compound, symmetry, functional, remark, result
Nb3As2P, Imm2, PBEsol, -, unit-cell volume 398.6 Å³; number of atoms in the cell 24
GaAl5PSb4As, Pm, PBE, -, unit-cell volume (12 atoms) 327.3 Å³; volume per atom 27.28 Å³
Li2BaTiO4, I-42m, PBEsol, -, unit-cell volume 208.3 Å³; number of formula units Z 2
PdMn3O7, P21/m, PBE+U, -, unit-cell volume (Z = 2) 244.2 Å³; volume per atom 11.10 Å³
Ti2CrAg, P4/mmm, MACE-MPA-0 (machine-learned potential), doubtful: it relaxed to a cell whose proportions differ from the given one's by over 8%, unit-cell volume 62.51 Å³; number of formula units Z 1
Ba2ZnN2, I4/mmm, PBE, -, unit-cell volume (Z = 2) 228.5 Å³
sodium arsenide, P63cm, HSE06, -, unit-cell volume (24 atoms) 596.9 Å³
SnPtGe, F-43m, PBEsol, -, unit-cell volume (Z = 4) 243.4 Å³; volume per atom 20.29 Å³